| crystal | symmetry | case | method | remark | result |
|---|---|---|---|---|---|
| hexagonal PbI2(0001) [4H polytype] deposited on rhombohedral RbPrSe2(0001) | - | - | r2SCAN+rVV10 with HSE06 band edges | 4f levels left out | valence offset (film less substrate) -2.97 eV; conduction offset (film less substrate) -3.29 eV |
| BaSeSrTe | R3m | 600 K | r2SCAN+rVV10 | - | lattice thermal conductivity (a) 2.3 W/(m K); lattice thermal conductivity (b) 2.3 W/(m K); lattice thermal conductivity (c) 2.6 W/(m K) |